First-principles data

α-cristobalite silica in No. 96 by BKS (force field) => volume of the conventional unit cell (12 atoms) 158.3 Å³
NbWMoS₆ in No. 8 by r²SCAN+rVV10 => volume of the conventional unit cell 331.6 Å³, number of atoms in the cell 18
LaIr2Al2 in P4/nmm by r2SCAN meta-GGA => volume of the conventional unit cell (Z = 2) 188.9 Å³
Fr₂Au₆Se₃S in No. 8 by DFT (PBEsol) => volume of the conventional unit cell 722.5 Å³, number of atoms in the cell 24
La2AuAg3 in Pmm2 by HSE06 hybrid DFT => volume of the conventional unit cell 150.3 Å³, number of formula units Z 1
Sr2MgWO6 in Fm-3m by r2SCAN meta-GGA => volume of the conventional unit cell (40 atoms) 497.0 Å³
Ti₃Fe₃N in No. 227 by BEEF-vdW => volume of the conventional unit cell 1381 Å³, number of atoms in the cell 112
Co₂ScAl₃O₈ in No. 4 by r²SCAN+U => volume of the conventional unit cell (28 atoms) 281.1 Å³, volume per atom 10.04 Å³
Fe₆CoSi in No. 166 by r2SCAN meta-GGA => volume of the conventional unit cell (hexagonal axes, 24 atoms) 275.3 Å³
Si2N2O in Cmc21 by PET-OMat-S (machine-learned potential) => volume of the conventional unit cell 243.1 Å³, number of formula units Z 4, volume per atom 12.16 Å³
MgRu₂Al₃ in No. 123 by MACE-MPA-0 (machine-learned potential) => volume of the conventional unit cell (Z = 1) 90.34 Å³
Pb₅STe₄ in No. 139 by CHGNet 0.3.0 (machine-learned potential) => volume of the conventional unit cell 683.3 Å³, number of formula units Z 2